Computed values

| Formula | Symmetry | Functional | Result |
|---|---|---|---|
| ZrGe$_{2}$ | Cmcm, no. 63 | GGA-PBEsol | volume of the unit cell (12 atoms) 213.1 Å³ |
| RbZnI$_{3}$ | Cmc2$_{1}$, no. 36 | r²SCAN | cell volume (Z = 4) 889.3 Å³; volume per atom 44.46 Å³ |
| chalcostibite CuSbS2 | Pnma | HSE | unit cell volume 335.3 Å³; number of formula units Z 4 |
| Sn$_{4}$SbTe$_{7}$ | P$\bar{3}$m1, no. 164 | r2SCAN+rVV10 | volume of the conventional unit cell 384.7 Å³; number of formula units Z 1 |